Simulation summary

- In4Nb2O16PV (Imm2): HSE06 alloy formation enthalpy from the Amm2 parent compounds In2NbVO8 and In2NbPO8 3.762 meV/atom